Simulation summary

r2SCAN with HSE06 band edges run on Ba/InP(110) metal-semiconductor junction (remark: this method failed a lab check: a barrier's change between two contacts on one III–V crystal; this method failed a lab check: a barrier's change between two nitrides or other such compounds on Si or Ge) finished: electron barrier = 0.122 eV, hole barrier = 1.21 eV